According to DFT (r2SCAN), Mn2SiO4 (Pnma) has a maximum local moment m_max of 4.21 μ_B, a μ_0M_s of 0.00 T and a min(E_non-FM) − EFM of -38 meV per magnetic atom. Measurements on it find an ordered moment of 2.56 μB (tephroite, single crystal, for Mn, 20 K, M1 site, antiferromagnetic component, in applied magnetic field, polarized neutron diffraction). At the DFT (r2SCAN) level, monoclinic Li4NiFe3O8 (C2) shows a maximum local moment m_max of 3.86 μ_B and a min(E_non-FM) − EFM of -97 meV per magnetic atom. According to DFT (r2SCAN), Heusler Fe2TiAl has a maximum local moment m_max of 0.79 μ_B and an absolute spin polarisation at the Fermi level of 93 %. At the DFT (r2SCAN) level, monoclinic Eu2Ta2O7Cl2 (C2/m) (remark: the magnetic order is undecided) shows a maximum local moment m_max of 6.00 μ_B, a μ_0M_s of 0.74 T and a min(E_non-FM) − EFM of 1 meV per magnetic atom. According to r2SCANh, spinel ZnFeCrO4 (Imma) has a maximum local moment m_max of 4.00 μ_B, a μ_0M_s of 0.32 T and a min(E_non-FM) − EFM of -37 meV per magnetic atom. At the r2SCAN+U+rVV10 level, tavorite-type Fe(SO4)(OH) (C2/c) shows a maximum local moment m_max of 4.01 μ_B, a μ_0M_s of 0.00 T and a min(E_non-FM) − EFM of -74 meV per magnetic atom. Experiment gives Fe(SO4)(OH) (Pnma) an ordered moment of 4.55 μB (for Fe, 4.2 K, neutron powder diffraction). At the r2SCAN+U level, rhombohedral CdCrF6 (R-3) shows a maximum local moment m_max of 1.64 μ_B, a μ_0M_s of 0.22 T and a min(E_non-FM) − EFM of 0.0 meV per magnetic atom. At the DFT (PBE) level, hexagonal UIrSn (P-62m) shows a maximum local moment m_max of 1.95 μ_B, a μ_0M_s of 0.39 T, an absolute spin polarisation at the Fermi level of 89 % and a min(E_non-FM) − EFM of 42 meV per magnetic atom. According to DFT (r2SCAN), Cs5MnO4 (P-1) has a maximum local moment m_max of 2.99 μ_B, a μ_0M_s of 0.00 T and a min(E_non-FM) − EFM of -31.5 meV per magnetic atom. At the r2SCAN+U level, monoclinic CrVO3(OH) (Pm) shows a maximum local moment m_max of 2.41 μ_B, a μ_0M_s of 0.75 T and a min(E_non-FM) − EFM of 17 meV per magnetic atom. According to DFT (PBE), cubic Ba2NiRhO6 (Fm-3m) has a maximum local moment m_max of 1.64 μ_B, a μ_0M_s of 0.45 T, an absolute spin polarisation at the Fermi level of 86 % and a min(E_non-FM) − EFM of 34 meV per magnetic atom. At the r2SCAN+U level, rhombohedral Lu4V3MoO14 (R-3m) shows a maximum local moment m_max of 1.09 μ_B, a μ_0M_s of 0.23 T and a min(E_non-FM) − EFM of 8 meV per magnetic atom. According to DFT (r2SCAN), rhombohedral Bi2CuFeO6 (R3) has a maximum local moment m_max of 3.51 μ_B, a μ_0M_s of 0.29 T and a min(E_non-FM) − EFM of 116 meV per magnetic atom. According to DFT (r2SCAN), Fe3CoP2 (P21/m) has a maximum local moment m_max of 2.69 μ_B, a μ_0M_s of 0.92 T, an absolute spin polarisation at the Fermi level of 54 % and a min(E_non-FM) − EFM of 40 meV per magnetic atom. According to r2SCAN+U+rVV10, orthorhombic TiCl3 (Fddd) has a maximum local moment m_max of 0.82 μ_B, a μ_0M_s of 0.00 T and a min(E_non-FM) − EFM of -4 meV per magnetic atom. At the DFT (r2SCAN) level, orthorhombic Sr2CrO3 (Immm) shows a maximum local moment m_max of 2.70 μ_B, a μ_0M_s of 0.00 T and a min(E_non-FM) − EFM of -265 meV per magnetic atom.